Simulation summary

When holes in SrSnSeS [Pmm2] is calculated with HSE06 with spin–orbit coupling, the thermoelectric power at 600 K and a carrier density of 1e+18 cm⁻³ is 413 μV K⁻¹, the thermoelectric power at 600 K and a carrier density of 1e+19 cm⁻³ is 236 μV K⁻¹ and the thermoelectric power at 600 K and a carrier density of 1e+20 cm⁻³ is 108 μV K⁻¹.
We ran HSE06 with spin–orbit coupling on holes in Mo1 O6 Sr2 Zn1 [I4/m, no. 87] and found that its thermoelectric power at 600 K and a carrier density of 1e+18 cm⁻³ is 811 μV K⁻¹, its thermoelectric power at 600 K and a carrier density of 1e+19 cm⁻³ is 613 μV K⁻¹, its thermoelectric power at 600 K and a carrier density of 1e+20 cm⁻³ is 415 μV K⁻¹ and its thermoelectric power at 600 K and a carrier density of 1e+21 cm⁻³ is 222 μV K⁻¹.
We ran r²SCAN with spin–orbit coupling on electrons in Al1 In1 Sr1 Te4 [P4/nbm, no. 125] (remark: The undoped crystal's own electrons and holes change the coefficient by 10 μV/K or more up to 10¹⁸ per cm³ at 900 K, and the second set's often at heavier doping and lower temperature too. Those values hang on the gap, and on giving electrons and holes the same relaxation time. r2SCAN usually makes a gap too narrow. HSE06 gives these bands a gap of 1.27 eV) and found that its thermoelectric power at 600 K and a carrier density of 1e+18 cm⁻³ is -426 μV K⁻¹, its thermoelectric power at 600 K and a carrier density of 1e+19 cm⁻³ is -237 μV K⁻¹ and its thermoelectric power at 600 K and a carrier density of 1e+20 cm⁻³ is -105 μV K⁻¹.
When holes in La2 O7 Zr2 [C2/m, no. 12] is calculated with r²SCAN with spin–orbit coupling, the thermoelectric power at 600 K and a carrier density of 1e+18 cm⁻³ is 781 μV K⁻¹, the thermoelectric power at 600 K and a carrier density of 1e+19 cm⁻³ is 583 μV K⁻¹, the thermoelectric power at 600 K and a carrier density of 1e+20 cm⁻³ is 385 μV K⁻¹ and the thermoelectric power at 600 K and a carrier density of 1e+21 cm⁻³ is 192 μV K⁻¹.
When holes in As1 Ca1 O5 Sc1 [C2/c, no. 15] is calculated with r²SCAN with spin–orbit coupling, the thermoelectric power at 600 K and a carrier density of 1e+18 cm⁻³ is 765 μV K⁻¹, the thermoelectric power at 600 K and a carrier density of 1e+19 cm⁻³ is 566 μV K⁻¹, the thermoelectric power at 600 K and a carrier density of 1e+20 cm⁻³ is 368 μV K⁻¹ and the thermoelectric power at 600 K and a carrier density of 1e+21 cm⁻³ is 168 μV K⁻¹.
When holes in Ag1 Al1 S4 Sn1 [Imma, no. 74] is calculated with r²SCAN with spin–orbit coupling (remark: The undoped crystal's own electrons and holes change the coefficient by 10 μV/K or more up to 10¹⁹ per cm³ at 900 K, and the second set's often at heavier doping and lower temperature too. Those values hang on the gap, and on giving electrons and holes the same relaxation time. r2SCAN usually makes a gap too narrow. HSE06 gives these bands a gap of 1.41 eV), the thermoelectric power at 600 K and a carrier density of 1e+18 cm⁻³ is 749 μV K⁻¹, the thermoelectric power at 600 K and a carrier density of 1e+19 cm⁻³ is 553 μV K⁻¹, the thermoelectric power at 600 K and a carrier density of 1e+20 cm⁻³ is 355 μV K⁻¹ and the thermoelectric power at 600 K and a carrier density of 1e+21 cm⁻³ is 162 μV K⁻¹.
When electrons in P3 Rh1 Si3 [P2_1, no. 4] is calculated with r²SCAN with spin–orbit coupling, the thermoelectric power at 600 K and a carrier density of 1e+18 cm⁻³ is -674 μV K⁻¹, the thermoelectric power at 600 K and a carrier density of 1e+19 cm⁻³ is -476 μV K⁻¹, the thermoelectric power at 600 K and a carrier density of 1e+20 cm⁻³ is -281 μV K⁻¹ and the thermoelectric power at 600 K and a carrier density of 1e+21 cm⁻³ is -109 μV K⁻¹.
We ran HSE06 on holes in RbErS2 [R-3m] and found that its thermoelectric power at 600 K and a carrier density of 1e+18 cm⁻³ is 652 μV K⁻¹, its thermoelectric power at 600 K and a carrier density of 1e+19 cm⁻³ is 454 μV K⁻¹, its thermoelectric power at 600 K and a carrier density of 1e+20 cm⁻³ is 260 μV K⁻¹ and its thermoelectric power at 600 K and a carrier density of 1e+21 cm⁻³ is 93 μV K⁻¹.
When holes in Ca2AlSbO6 [P21/c] is calculated with HSE06 with spin–orbit coupling, the thermoelectric power at 600 K and a carrier density of 1e+18 cm⁻³ is 787 μV K⁻¹, the thermoelectric power at 600 K and a carrier density of 1e+19 cm⁻³ is 589 μV K⁻¹, the thermoelectric power at 600 K and a carrier density of 1e+20 cm⁻³ is 392 μV K⁻¹ and the thermoelectric power at 600 K and a carrier density of 1e+21 cm⁻³ is 205 μV K⁻¹.
When holes in CaAg2PdF6 [C2/m] is calculated with r²SCAN with spin–orbit coupling (remark: The undoped crystal's own electrons and holes change the coefficient by 10 μV/K or more up to 10¹⁸ per cm³ at 900 K, and the second set's often at heavier doping and lower temperature too. Those values hang on the gap, and on giving electrons and holes the same relaxation time. r2SCAN usually makes a gap too narrow. HSE06 gives these bands a gap of 3.35 eV; The holes are so heavy that they may hop rather than move in bands, which the calculation assumes), the thermoelectric power at 600 K and a carrier density of 1e+18 cm⁻³ is 817 μV K⁻¹, the thermoelectric power at 600 K and a carrier density of 1e+19 cm⁻³ is 619 μV K⁻¹, the thermoelectric power at 600 K and a carrier density of 1e+20 cm⁻³ is 420 μV K⁻¹ and the thermoelectric power at 600 K and a carrier density of 1e+21 cm⁻³ is 219 μV K⁻¹.
When holes in BaV2O6 [P-31m] is calculated with r²SCAN with spin–orbit coupling, the thermoelectric power at 600 K and a carrier density of 1e+18 cm⁻³ is 627 μV K⁻¹, the thermoelectric power at 600 K and a carrier density of 1e+19 cm⁻³ is 430 μV K⁻¹, the thermoelectric power at 600 K and a carrier density of 1e+20 cm⁻³ is 245 μV K⁻¹ and the thermoelectric power at 600 K and a carrier density of 1e+21 cm⁻³ is 129 μV K⁻¹.
We ran HSE06 with spin–orbit coupling on electrons in Mo1 O6 Sr3 [P2_1/c, no. 14] and found that its thermoelectric power at 600 K and a carrier density of 1e+18 cm⁻³ is -679 μV K⁻¹, its thermoelectric power at 600 K and a carrier density of 1e+19 cm⁻³ is -482 μV K⁻¹, its thermoelectric power at 600 K and a carrier density of 1e+20 cm⁻³ is -292 μV K⁻¹ and its thermoelectric power at 600 K and a carrier density of 1e+21 cm⁻³ is -131 μV K⁻¹.
When holes in rock-salt LaSb is calculated with HSE06 with spin–orbit coupling, the thermoelectric power at 600 K and a carrier density of 1e+18 cm⁻³ is -20 μV K⁻¹, the thermoelectric power at 600 K and a carrier density of 1e+19 cm⁻³ is -20 μV K⁻¹, the thermoelectric power at 600 K and a carrier density of 1e+20 cm⁻³ is -14 μV K⁻¹ and the thermoelectric power at 600 K and a carrier density of 1e+21 cm⁻³ is 51 μV K⁻¹.
When electrons in SrMg2Bi2 [P-3m1] is calculated with r²SCAN with spin–orbit coupling (remark: The undoped crystal's own electrons and holes change the coefficient by 10 μV/K or more up to 10¹⁸ per cm³ at 600 K and up to 10¹⁹ at 900 K, and the second set's often at heavier doping and lower temperature too. Those values hang on the gap, and on giving electrons and holes the same relaxation time. r2SCAN usually makes a gap too narrow. HSE06 gives these bands a gap of 0.50 eV), the thermoelectric power at 600 K and a carrier density of 1e+18 cm⁻³ is -591 μV K⁻¹, the thermoelectric power at 600 K and a carrier density of 1e+19 cm⁻³ is -412 μV K⁻¹, the thermoelectric power at 600 K and a carrier density of 1e+20 cm⁻³ is -223 μV K⁻¹ and the thermoelectric power at 600 K and a carrier density of 1e+21 cm⁻³ is -73 μV K⁻¹.
When holes in Cl1 Er1 H2 O2 [P2_1/m, no. 11] is calculated with HSE06, the thermoelectric power at 600 K and a carrier density of 1e+18 cm⁻³ is 693 μV K⁻¹, the thermoelectric power at 600 K and a carrier density of 1e+19 cm⁻³ is 495 μV K⁻¹, the thermoelectric power at 600 K and a carrier density of 1e+20 cm⁻³ is 301 μV K⁻¹ and the thermoelectric power at 600 K and a carrier density of 1e+21 cm⁻³ is 134 μV K⁻¹.
We ran HSE06 with spin–orbit coupling on holes in P6 Pt4 Sr1 [C2/c, no. 15] and found that its thermoelectric power at 600 K and a carrier density of 1e+18 cm⁻³ is 646 μV K⁻¹, its thermoelectric power at 600 K and a carrier density of 1e+19 cm⁻³ is 449 μV K⁻¹, its thermoelectric power at 600 K and a carrier density of 1e+20 cm⁻³ is 254 μV K⁻¹ and its thermoelectric power at 600 K and a carrier density of 1e+21 cm⁻³ is 87 μV K⁻¹.
When electrons in Ba2Bi2O5 [P21/c] is calculated with HSE06 with spin–orbit coupling, the thermoelectric power at 600 K and a carrier density of 1e+18 cm⁻³ is -523 μV K⁻¹, the thermoelectric power at 600 K and a carrier density of 1e+19 cm⁻³ is -326 μV K⁻¹, the thermoelectric power at 600 K and a carrier density of 1e+20 cm⁻³ is -148 μV K⁻¹ and the thermoelectric power at 600 K and a carrier density of 1e+21 cm⁻³ is -37 μV K⁻¹.
When holes in P4 Ru1 Si4 [P1, no. 1] is calculated with r²SCAN with spin–orbit coupling, the thermoelectric power at 600 K and a carrier density of 1e+18 cm⁻³ is 686 μV K⁻¹, the thermoelectric power at 600 K and a carrier density of 1e+19 cm⁻³ is 488 μV K⁻¹, the thermoelectric power at 600 K and a carrier density of 1e+20 cm⁻³ is 299 μV K⁻¹ and the thermoelectric power at 600 K and a carrier density of 1e+21 cm⁻³ is 145 μV K⁻¹.
We ran r²SCAN with spin–orbit coupling on holes in Ba2 H6 Os1 [Fm-3m, no. 225] and found that its thermoelectric power at 600 K and a carrier density of 1e+18 cm⁻³ is 741 μV K⁻¹, its thermoelectric power at 600 K and a carrier density of 1e+19 cm⁻³ is 543 μV K⁻¹, its thermoelectric power at 600 K and a carrier density of 1e+20 cm⁻³ is 345 μV K⁻¹ and its thermoelectric power at 600 K and a carrier density of 1e+21 cm⁻³ is 154 μV K⁻¹.
We ran HSE06 with spin–orbit coupling on electrons in ZnIn2Te4 [P-42m] and found that its thermoelectric power at 600 K and a carrier density of 1e+18 cm⁻³ is -498 μV K⁻¹, its thermoelectric power at 600 K and a carrier density of 1e+19 cm⁻³ is -305 μV K⁻¹ and its thermoelectric power at 600 K and a carrier density of 1e+20 cm⁻³ is -136 μV K⁻¹.
When electrons in Cu1 S1 Sc1 Sr1 Te2 [Cmcm, no. 63] is calculated with HSE06 with spin–orbit coupling, the thermoelectric power at 600 K and a carrier density of 1e+18 cm⁻³ is -491 μV K⁻¹, the thermoelectric power at 600 K and a carrier density of 1e+19 cm⁻³ is -296 μV K⁻¹ and the thermoelectric power at 600 K and a carrier density of 1e+20 cm⁻³ is -126 μV K⁻¹.
We ran r²SCAN with spin–orbit coupling on electrons in CdUO4 [Cmmm] (remark: The electrons are so heavy that they may hop rather than move in bands, which the calculation assumes) and found that its thermoelectric power at 600 K and a carrier density of 1e+18 cm⁻³ is -829 μV K⁻¹, its thermoelectric power at 600 K and a carrier density of 1e+19 cm⁻³ is -631 μV K⁻¹, its thermoelectric power at 600 K and a carrier density of 1e+20 cm⁻³ is -432 μV K⁻¹ and its thermoelectric power at 600 K and a carrier density of 1e+21 cm⁻³ is -232 μV K⁻¹.
We ran r²SCAN with spin–orbit coupling on electrons in Ba1 N3 Ni1 [C2/m, no. 12] (remark: The undoped crystal's own electrons and holes change the coefficient by 10 μV/K or more up to 10¹⁹ per cm³ at 600 K and up to 10²⁰ at 900 K, and the second set's often at heavier doping and lower temperature too. Those values hang on the gap, and on giving electrons and holes the same relaxation time. r2SCAN usually makes a gap too narrow. HSE06 gives these bands a gap of 1.66 eV; The electrons are so heavy that they may hop rather than move in bands, which the calculation assumes) and found that its thermoelectric power at 600 K and a carrier density of 1e+18 cm⁻³ is -143 μV K⁻¹, its thermoelectric power at 600 K and a carrier density of 1e+19 cm⁻³ is -387 μV K⁻¹, its thermoelectric power at 600 K and a carrier density of 1e+20 cm⁻³ is -362 μV K⁻¹ and its thermoelectric power at 600 K and a carrier density of 1e+21 cm⁻³ is -162 μV K⁻¹.
When holes in tetragonal LaOF [P4/nmm, no. 129] is calculated with HSE06 with spin–orbit coupling, the thermoelectric power at 600 K and a carrier density of 1e+18 cm⁻³ is 827 μV K⁻¹, the thermoelectric power at 600 K and a carrier density of 1e+19 cm⁻³ is 628 μV K⁻¹, the thermoelectric power at 600 K and a carrier density of 1e+20 cm⁻³ is 430 μV K⁻¹ and the thermoelectric power at 600 K and a carrier density of 1e+21 cm⁻³ is 233 μV K⁻¹.
When holes in Bi1 S6 Sc3 [P2_1/m, no. 11] is calculated with r²SCAN with spin–orbit coupling, the thermoelectric power at 600 K and a carrier density of 1e+18 cm⁻³ is 618 μV K⁻¹, the thermoelectric power at 600 K and a carrier density of 1e+19 cm⁻³ is 420 μV K⁻¹, the thermoelectric power at 600 K and a carrier density of 1e+20 cm⁻³ is 229 μV K⁻¹ and the thermoelectric power at 600 K and a carrier density of 1e+21 cm⁻³ is 81 μV K⁻¹.
We ran r²SCAN with spin–orbit coupling on holes in Sr4Ti5Si4O22 [C2/m] (remark: The holes are so heavy that they may hop rather than move in bands, which the calculation assumes) and found that its thermoelectric power at 600 K and a carrier density of 1e+18 cm⁻³ is 729 μV K⁻¹, its thermoelectric power at 600 K and a carrier density of 1e+19 cm⁻³ is 530 μV K⁻¹, its thermoelectric power at 600 K and a carrier density of 1e+20 cm⁻³ is 332 μV K⁻¹ and its thermoelectric power at 600 K and a carrier density of 1e+21 cm⁻³ is 129 μV K⁻¹.
We ran HSE06 with spin–orbit coupling on holes in AlN [F-43m] and found that its thermoelectric power at 600 K and a carrier density of 1e+18 cm⁻³ is 811 μV K⁻¹, its thermoelectric power at 600 K and a carrier density of 1e+19 cm⁻³ is 613 μV K⁻¹, its thermoelectric power at 600 K and a carrier density of 1e+20 cm⁻³ is 415 μV K⁻¹ and its thermoelectric power at 600 K and a carrier density of 1e+21 cm⁻³ is 221 μV K⁻¹.
We ran r²SCAN with spin–orbit coupling on holes in Al3 N5 Sr3 [P-1, no. 2] and found that its thermoelectric power at 600 K and a carrier density of 1e+18 cm⁻³ is 737 μV K⁻¹, its thermoelectric power at 600 K and a carrier density of 1e+19 cm⁻³ is 539 μV K⁻¹, its thermoelectric power at 600 K and a carrier density of 1e+20 cm⁻³ is 340 μV K⁻¹ and its thermoelectric power at 600 K and a carrier density of 1e+21 cm⁻³ is 142 μV K⁻¹.
We ran HSE06 with spin–orbit coupling on electrons in Al3 Mo1 [C2/m, no. 12] and found that its thermoelectric power at 600 K and a carrier density of 1e+18 cm⁻³ is -102 μV K⁻¹, its thermoelectric power at 600 K and a carrier density of 1e+19 cm⁻³ is -127 μV K⁻¹ and its thermoelectric power at 600 K and a carrier density of 1e+20 cm⁻³ is -100 μV K⁻¹.
We ran r²SCAN with spin–orbit coupling on electrons in chalcopyrite LiInSe2 [I-42d, no. 122] and found that its thermoelectric power at 600 K and a carrier density of 1e+18 cm⁻³ is -410 μV K⁻¹, its thermoelectric power at 600 K and a carrier density of 1e+19 cm⁻³ is -220 μV K⁻¹ and its thermoelectric power at 600 K and a carrier density of 1e+20 cm⁻³ is -77 μV K⁻¹.
When electrons in O2 Sb2 Se3 Sr2 [C2/m, no. 12] is calculated with r²SCAN with spin–orbit coupling (remark: The undoped crystal's own electrons and holes change the coefficient by 10 μV/K or more up to 10¹⁸ per cm³ at 900 K, and the second set's often at heavier doping and lower temperature too. Those values hang on the gap, and on giving electrons and holes the same relaxation time. r2SCAN usually makes a gap too narrow. HSE06 gives these bands a gap of 1.12 eV), the thermoelectric power at 600 K and a carrier density of 1e+18 cm⁻³ is -594 μV K⁻¹, the thermoelectric power at 600 K and a carrier density of 1e+19 cm⁻³ is -398 μV K⁻¹, the thermoelectric power at 600 K and a carrier density of 1e+20 cm⁻³ is -214 μV K⁻¹ and the thermoelectric power at 600 K and a carrier density of 1e+21 cm⁻³ is -80 μV K⁻¹.
When electrons in HoNiBi [F-43m] is calculated with HSE06, the thermoelectric power at 600 K and a carrier density of 1e+18 cm⁻³ is 32 μV K⁻¹, the thermoelectric power at 600 K and a carrier density of 1e+19 cm⁻³ is -240 μV K⁻¹, the thermoelectric power at 600 K and a carrier density of 1e+20 cm⁻³ is -251 μV K⁻¹ and the thermoelectric power at 600 K and a carrier density of 1e+21 cm⁻³ is -85 μV K⁻¹.